Simulation summary

r2SCAN meta-GGA gives tetragonal Ru₅Sc₄V in P4/mmm, tetragonal a C11 of 320 GPa, a C12 of 100 GPa, a C13 of 103 GPa, a C33 of 288 GPa, a C44 of 58.7 GPa and a C66 of 56.8 GPa.
r2SCAN meta-GGA gives Sc4SbAsSe2 in P2/m a C46 of 18.1 GPa.
r2SCAN meta-GGA predicts that MgSeO3·2H2O in P21/c has a C44 of 35.5 GPa, a C55 of 22.5 GPa, a C66 of 25.0 GPa, a C15 of 5.4 GPa, a C25 of -8.2 GPa and a C35 of 2.5 GPa.
r2SCAN meta-GGA predicts that CoPS in Pca21 has a C11 of 394 GPa, a C12 of 40.8 GPa, a C13 of 43.3 GPa, a C22 of 390 GPa, a C23 of 39.3 GPa and a C33 of 399 GPa.
r2SCAN+rVV10 gives monoclinic BiCa₂F in P2₁/c, monoclinic a C46 of -0.7 GPa.
r2SCAN+rVV10 gives orthorhombic CoHo₅Sb₂ in Pnma, orthorhombic a C44 of 57.9 GPa, a C55 of 33.6 GPa and a C66 of 55.0 GPa.
r2SCAN meta-GGA gives Ba2MgZn2 in C2/c a C11 of 31.5 GPa, a C12 of 16.6 GPa, a C13 of 16.2 GPa, a C22 of 36.8 GPa, a C23 of 19.0 GPa and a C33 of 35.7 GPa.
r2SCAN meta-GGA predicts that hexagonal PdTlYb in P6̄2m, hexagonal has a C11 of 114 GPa, a C12 of 65.6 GPa, a C13 of 59.9 GPa, a C33 of 81.8 GPa and a C44 of 36.0 GPa.